Computed values

Ziman's formula (on r2SCAN's electron-phonon coupling, with PBEsol's spin-orbit correction) predicts that ZrReSi (P-62m) has a temperature coefficient of the phonon-limited resistivity at 300 K (r2SCAN, with any spin-orbit correction) of 0.392 % per K.